Computed values

LiCoGeO4 (Imma), element: Li by r²SCAN+U => average voltage for complete lithium deintercalation 5.37 V